Task: estimate the r2SCAN+rVV10 result for CsFeS2 (space group Immm).
Answer: hole effective mass along a 0.97 m0, effective mass of holes in the b direction 1.1 m0 and hole effective mass along the c axis 16 m0

Q: What does r2SCAN give for trigonal NaSrScF$_6$ (space group P-31c)?
A: The Sc–F nearest-neighbor distance is 2.02 Å, the Na–F nearest-neighbor distance is 2.27 Å and the Sr–F nearest-neighbor distance is 2.44 Å.

Task: estimate the r2SCAN result for trigonal Sc$_2$Zr$_3$N$_4$ (space group P-3m1).
Answer: mass density 5.89 g/cm³

Task: estimate the PBEsol result for a neutral vacant Mn site (VMn) in rhombohedral La$_2$MnIr$_3$ (space group R-3m) (relative to the pure elements, supercell of 24 atoms).
Answer: formation enthalpy 1.42 eV

Q: What does r2SCAN+rVV10 give for BaCu3Te3 (space group P63/m)?
A: The bare Drude plasma energy is 2.01 eV, the lowest bare plasma energy over all polarisations is 1.68 eV, the first (lowest) plasmon energy is 1.18 eV, the width of the transparency window above the plasmon is 0.00 eV, the solar absorptance α$_s$ (opaque) is 72 % and the daylight transmittance of a 10 nm film is 74 %.

Q: What does r2SCAN give for tetragonal V$_4$Ru$_4$Pt$_5$ (space group I4/m)?
A: The V 3d partial density of states at the Fermi level per eV per V atom is 0.94, the Ru 4d partial density of states at the Fermi level per eV per Ru atom is 0.85 and the Pt 5d partial density of states at the Fermi level per eV per Pt atom is 0.35.

Task: estimate the r2SCAN result for SmCo₄B₄ (space group #86).
Answer: elastic stiffness C16 25.6 GPa

Q: What does r2SCAN give for hexagonal HfSbH (space group P-6m2)?
A: The average volume per atom is 16.0 A^3/atom.

Q: What does HSE06 give for orthorhombic La$_2$PtSi$_3$ (space group Imm2)?
A: The calculated VBM–CBM gap is 0.00 eV.

Q: What does HSE06 give for monoclinic Ba$_3$Al$_2$Sn$_4$ (space group C2/m)?
A: The calculated VBM–CBM gap is 0.00 eV.

Q: What does r2SCAN+rVV10 give for the (110) surface of LiI (space group Fm-3m) (6.3 Å film)?
A: The calculated VBM–CBM gap is 3.76 eV.
Measurements on bulk LiI (Fm-3m) find a band gap of 5.9 eV.

Task: estimate the r2SCAN result for tetragonal Zr$_2$FeH$_5$ (space group P4/ncc).
Answer: shear modulus μ 77.4 GPa, modulus of elasticity 196 GPa, Poisson's coefficient ν 0.26, mass density 5.97 g/cm³, hydrostatic bulk modulus 137 GPa and A^U 0.02

Q: What does r2SCAN+rVV10 with HSE06 band edges give for Pn-3m SiC2N4(111) on P-3m1 HfS2(0001)?
A: The barrier height for holes going from SiC$_2$N$_4$ to HfS$_2$ is -0.74 eV and the barrier height for electrons going from HfS$_2$ to SiC$_2$N$_4$ is 2.97 eV.

Q: What does HSE06 give for rutile vanadium dioxide (space group P4$_2$/mnm) (+1.5% (110) biaxial strain, out-of-plane dimension fixed)?
A: The maximum local spin moment is 0.903 μ_B, the strain energy per atom is 9.382 meV per atom and the half-trace of the in-plane stress tensor (compression negative) is 9.938 GPa.

Q: What does a dielectric-dependent hybrid + spin-orbit coupling give for the β-(Al$_x$In$_{1-x}$)$_2$O$_3$ (x = 0.75)/β-Al$_{0.75}$In$_{0.5}$Ga$_{0.75}$O$_3$ heterojunction grown on β-Ga$_2$O$_3$(−201) (remark: this method failed a lab check: barrier for holes)?
A: The barrier height for holes going from β-Al$_{1.5}$In$_{0.5}$O$_3$ to β-Al$_{0.75}$In$_{0.5}$Ga$_{0.75}$O$_3$ is -0.340 eV.

Task: estimate the r2SCAN result for ZrCuSn (space group Pnma).
Answer: elastic stiffness C44 68.6 GPa, elastic stiffness C55 73.9 GPa and elastic stiffness C66 77.9 GPa

Task: estimate the MACE-MPA-0 (machine-learned potential) result for tetragonal Ca$_2$LaAlO (space group P4/mmm).
Answer: average volume per atom 23.8 A^3/atom

Task: estimate the r2SCAN result for orthorhombic La$_3$In$_2$ (space group Immm) (remark: metallic, and in good metals electrons carry most of the heat).
Answer: Pugh's ratio B/G 2.04, longitudinal acoustic velocity 3.29 km/s, v$_t$ 1.79 km/s, average sound speed v$_{avg}$ 2.00 km/s, Debye temperature 187 K and minimal lattice thermal conductivity (k$_{min}$) 0.38 W m⁻¹ K⁻¹

Q: What does r2SCAN give for trigonal Ba$_3$Y$_2$WO$_9$(10-10) (space group P-3m1) (outermost layer a half layer of O, subsurface BaY, from the bulk band edges)?
A: The surface ionization energy is 5.92 eV.

Q: What does r2SCAN+rVV10 give for monolayer MoSi2N4 on graphite?
A: The unrelaxed work of separation W$_{sep}$ is 0.364 J m⁻², the vertical distance between the monolayer and the surface is 3.29 Å, the work function Φ of the contact is 4.31 eV and the vacuum level change (sheet-covered minus bare surface) is 0.145 eV.

Q: What does r2SCAN give for orthorhombic PaRuB$_4$ (space group Cmmm)?
A: The electric field gradient V$_{zz}$ at Ru is -1.46 ×10²¹ V/m², the Ru-site field-gradient asymmetry parameter is 0.59, the modulus of the ruthenium nuclear quadrupole coupling e²Qq/h is 16.2 MHz and the highest zero-field quadrupole resonance frequency of the Ru nuclei is 4.60 MHz.

Q: What does r2SCAN+rVV10 give for monoclinic CuBe$_2$Cl$_6$ (space group C2/c)?
A: The energy above the convex hull is 48 meV per atom, the E$_{coh}$ is 3.56 eV atom⁻¹ and the mass density is 2.50 g/cm³.

Q: What does r2SCAN with hybrid band edges give for amorphous Al$_{0.8}$Zr$_{0.2}$O$_{1.37}$N$_{0.15}$ on a GaN substrate (remark: a learned potential made the glass; this method failed a lab check: barrier for electrons)?
A: The electron injection barrier is 2.125 eV.

Task: estimate the r2SCAN result for monoclinic Zr$_2$Ir$_2$BiSb (space group Pm).
Answer: Pugh's ratio B/G 2.21, longitudinal acoustic velocity 4.64 km/s, v$_t$ 2.47 km/s, average sound speed v$_{avg}$ 2.76 km/s, Debye temperature 294 K and minimal lattice thermal conductivity (k$_{min}$) 0.68 W m⁻¹ K⁻¹

Q: What does r2SCAN+rVV10 give for tetragonal Tl$_2$ZnGeTe$_4$ (space group I-42m)?
A: The Ge–Te nearest-neighbor distance is 2.61 Å, the Zn–Te nearest-neighbor distance is 2.68 Å and the shortest Tl–Tl bond length is 3.41 Å.

Q: What does HSE06 give for Cs3Sm3NpS8 (space group R-3m) (remark: 4f levels left out)?
A: The calculated minimum direct band gap is 2.89 eV.

Q: What does r2SCAN+rVV10 give for monoclinic Ba$_6$P$_2$NS (space group P2$_1$/c)?
A: The net magnetic moment μ is 0.10 μB/atom.

Q: What does r2SCAN+rVV10 give for KTlPu2Cl8 (space group P2/m)?
A: The net magnetic moment μ is 0.83 μB/atom.

Q: What does r2SCAN give for Sm2O2Se (space group P-3m1) (at 300 K)?
A: The lattice thermal conductivity along the a axis within a single 100 nm grain is 9.7 W m⁻¹ K⁻¹, the b-axis lattice thermal conductivity of a single 100 nm grain is 9.7 W m⁻¹ K⁻¹ and the lattice thermal conductivity along the c axis within a single 100 nm grain is 5.9 W m⁻¹ K⁻¹.

Q: What does r2SCAN give for hexagonal Ti$_6$RhAs$_2$ (space group P-62m)?
A: The lightness in the CIE L*a*b* color space is 79, the CIE a* is 3, the CIELAB b* is 6 and the C* value in CIELAB color space is 7.

Q: What does r2SCAN with HSE06 band edges give for a substitutional N impurity at the O site (NO) in monoclinic Ca$_2$PtSnO$_6$ (space group P2$_1$/c) (4e site (0.14, 0.2, 0.45))?
A: The free-to-bound emission linewidth at 300 K (hole capture in charge state -1) is 0.46 eV.

Q: What does rev-vdW-DF2 give for monoclinic Al$_2$SeSBrCl (space group Pm) (superlattice with a 1 + 1 repeat) (remark: doubtful: two programs disagree under rev-vdW-DF2)?
A: The hole eff. mass (directional harmonic avg.) is 1.099 m0.